Within r²SCAN, CaMgGa2 [Pnma] is found to have an elastic constant (C44) of 30.1 GPa, an elastic constant (C55) of 22.5 GPa and an elastic constant (C66) of 36.1 GPa.